Calculated properties

Task: estimate the r2SCAN result for FrTe2O6 in R-3m.
Answer: mean Fr Bader volume 38.2 Å3, mean Te Bader volume 9.6 Å3 and mean O Bader volume 14.3 Å3

Task: estimate the r2SCAN result for intermetallic RuPt2 in Cmcm, orthorhombic.
Answer: mean Ru Bader volume 13.1 Å3 and mean Pt Bader volume 15.5 Å3

Q: What does r²SCAN+rVV10 give for the potassium lead bromide KPb2Br5 in I4/mcm, tetragonal?
A: The mean K Bader volume is 21.9 Å3, the mean Pb Bader volume is 23.8 Å3 and the mean Br Bader volume is 35.4 Å3.

Q: What does r2SCAN give for Hf3Pd2Al4 in C2/m?
A: The mean Hf Bader volume is 15.6 Å3, the mean Pd Bader volume is 26.2 Å3 and the mean Al Bader volume is 14.1 Å3.

Task: estimate the r2SCAN result for the yttrium cobalt sulfide Y7CoS5 in Cmcm, orthorhombic.
Answer: mean Y Bader volume 17.3 Å3, mean Co Bader volume 36.6 Å3 and mean S Bader volume 26.8 Å3

Q: What does r²SCAN+U give for PuTiF6 in P-1?
A: The mean Pu Bader volume is 19.4 Å3, the mean Ti Bader volume is 8.0 Å3 and the mean F Bader volume is 16.6 Å3.

Task: estimate the r²SCAN+rVV10 result for the barium tin telluride BaSnTe2 in P21/c, monoclinic.
Answer: mean Ba Bader volume 28.7 Å3, mean Sn Bader volume 31.1 Å3 and mean Te Bader volume 44.7 Å3

Task: estimate the r2SCAN result for intermetallic Mg2Rh4AlSn in P4/mmm, tetragonal.
Answer: mean Mg Bader volume 4.9 Å3, mean Rh Bader volume 21.1 Å3, mean Al Bader volume 6.6 Å3 and mean Sn Bader volume 16.1 Å3

Task: estimate the r²SCAN+rVV10 result for Gd6IrI10 in P-1.
Answer: mean Gd Bader volume 19.3 Å3, mean Ir Bader volume 38.0 Å3 and mean I Bader volume 48.1 Å3

Q: What does r²SCAN+rVV10 give for Pb2SbAt in R-3m, rhombohedral?
A: The mean Pb Bader volume is 30.0 Å3, the mean Sb Bader volume is 38.0 Å3 and the mean At Bader volume is 47.7 Å3.

Task: estimate the r2SCAN result for MnNi5Rh2 in Pbam.
Answer: mean Mn Bader volume 10.0 Å3, mean Ni Bader volume 10.9 Å3 and mean Rh Bader volume 15.1 Å3

Q: What does r²SCAN+rVV10 give for Pd2PtI6 in C2/m?
A: The mean Pd Bader volume is 19.9 Å3, the mean Pt Bader volume is 25.0 Å3 and the mean I Bader volume is 37.4 Å3.